| crystal | symmetry | functional | result |
|---|---|---|---|
| rhombohedral MgGeTe2 | R-3m, No. 166 | r2SCAN+rVV10 | m_e* in the ab plane 0.22 m₀; electron effective mass along c 0.20 m₀ |
| trigonal K2U(PO4)2 | P-3, No. 147 | r2SCAN+U | m_e* in the ab plane 9.4 m₀ |
| monoclinic Sn2SiS4 | P2_1/m, No. 11 | r2SCAN+rVV10 | conduction-band effective mass at 4° from [101] 0.25 m₀; b-axis electron effective mass 0.37 m₀; conduction-band effective mass at 20° from [10−1] 3.9 m₀ |
| PbSnBr4 | C2/m | r2SCAN+rVV10 | b-axis electron effective mass 0.32 m₀; electron effective mass along c 0.33 m₀; m_e* (⊥ bc) 1.3 m₀ |
| tetragonal Ba2ThMoO6 | I4/m, No. 87 | r2SCAN+U | m_e* in the ab plane 0.75 m₀ |
| Sr9Co2Mn5O21 | C2/c | r2SCAN+U | conduction-band effective mass at 15° from [101] 29 m₀ |
| monoclinic C10H13ClN4O | Cc, No. 9 | r2SCAN+rVV10 | electron eff. mass (7° off the (100) normal) 7.9 m₀; b-axis electron effective mass 13 m₀; m_e* at 7° from c 16 m₀ |
| monoclinic Li2NbOF5 | C2, No. 5 | r2SCAN meta-GGA | electron effective mass along c 8.2 m₀ |
| Na2Ge(OH)6 | R-3 | r2SCAN+rVV10 | m_e* in the ab plane 0.43 m₀; electron effective mass along c 0.40 m₀ |
| BaAuScSe2S | Cmcm | r2SCAN meta-GGA | electron effective mass along [100] 0.50 m₀; electron effective mass along c 1.9 m₀; b-axis electron effective mass 2.1 m₀ |
| CsAcMnS4 | P21/m | r2SCAN+rVV10 | conduction-band effective mass at 19° from [101] 14 m₀; m_e* along [10−1] 21 m₀; b-axis electron effective mass 27 m₀ |
| triclinic NaHg2MnCl8 | P-1, No. 2 | r2SCAN+U+rVV10 | m_e* along [110] 1.4 m₀; electron mass 9° off the ab-plane normal 8.8 m₀; conduction-band effective mass at 9° from [1−10] 19 m₀ |
| monoclinic CeVO3 (cerium(III) vanadium(III) oxide) | P2_1/c, No. 14 | r2SCAN+U | conduction-band effective mass at 14° from [101] 8.2 m₀; m_e* at 22° from c 13 m₀; b-axis electron effective mass 15 m₀ |
| triclinic C9H7CrNO3 | P-1, No. 2 | r2SCAN+rVV10 | conduction-band effective mass at 21° from [10−1] 3.5 m₀; conduction-band effective mass at 4° from [101] 10 m₀ |
| HgBeTe2 | I-42d | r2SCAN+rVV10 | m_e* in the ab plane 0.23 m₀; electron effective mass along c 1.6 m₀ |
| RbTlAg2Cl4 | I222 | r2SCAN+rVV10 | b-axis electron effective mass 1.0 m₀; electron effective mass along [100] 1.1 m₀; electron effective mass along c 1.1 m₀ |
| monoclinic PuCl4 (plutonium tetrachloride) | P2/c, No. 13 | r2SCAN+rVV10 | out-of-plane (⊥ ab) electron effective mass m* 10 m₀; electron effective mass along [100] 33 m₀; b-axis electron effective mass 36 m₀ |
| monoclinic Cu3GaAl2Se6 | C2, No. 5 | r2SCAN meta-GGA | b-axis electron effective mass 0.15 m₀; electron effective mass along [100] 0.15 m₀; out-of-plane (⊥ ab) electron effective mass m* 0.16 m₀ |
| rhombohedral Li2MnGeCl6 | R3, No. 146 | r2SCAN+U | m_e* in the ab plane 3.5 m₀; electron effective mass along c 2.3 m₀ |
| AgUBr6 | C2 | r2SCAN+rVV10 | conduction-band effective mass at 8° from [101] 11 m₀; b-axis electron effective mass 12 m₀; conduction-band effective mass at 7° from [10−1] 23 m₀ |
| hexagonal LaHCl2 | P6_3/mmc, No. 194 | r2SCAN+rVV10 | m_e* in the ab plane 2.8 m₀; electron effective mass along c 9.2 m₀ |
| rhombohedral Mg2BrCl3 | R-3m, No. 166 | r2SCAN+rVV10 | m_e* in the ab plane 0.35 m₀; electron effective mass along c 0.41 m₀ |
| rhombohedral Zn2In2Se5 | R3m, No. 160 | r2SCAN+rVV10 | m_e* in the ab plane 0.081 m₀; electron effective mass along c 0.11 m₀ |
| hexagonal K3InSi2O7 | P6_3/mmc, No. 194 | r2SCAN meta-GGA | m_e* in the ab plane 0.49 m₀; electron effective mass along c 0.43 m₀ |
| tetragonal MgAl2Se4 | P-42m, No. 111 | r2SCAN+rVV10 | m_e* in the ab plane 0.29 m₀; electron effective mass along c 0.25 m₀ |
| C6H18N2O6P2 | P21/c | r2SCAN+rVV10 | electron effective mass along a direction 5° from [100] 0.91 m₀; b-axis electron effective mass 1.1 m₀; electron mass 5° off the ab-plane normal 1.2 m₀ |
| rhombohedral InCrF6 | R-3, No. 148 | r2SCAN+U | m_e* in the ab plane 2.2 m₀; electron effective mass along c 1.4 m₀ |
| Ag6RuF12 | R-3 | r2SCAN meta-GGA | m_e* in the ab plane 37 m₀ |
| NaMgVCl6 | P-31c | r2SCAN+U | m_e* in the ab plane 5.3 m₀; electron effective mass along c 8.7 m₀ |
| orthorhombic Rb3TaTe2S2 | Fmm2, No. 42 | r2SCAN+rVV10 | b-axis electron effective mass 0.60 m₀; electron effective mass along [100] 1.4 m₀; electron effective mass along c 2.1 m₀ |
| monoclinic TbPaSe4 | C2/m, No. 12 | r2SCAN+rVV10 | b-axis electron effective mass 2.8 m₀; m_e* at 2° from c 6.8 m₀ |
| C10H6F4I2N2S | P-1 | r2SCAN+rVV10 | electron mass 10° off the ab-plane normal 2.6 m₀; electron effective mass along a direction 21° from [100] 4.1 m₀; conduction-band effective mass at 22° from [1−10] 12 m₀ |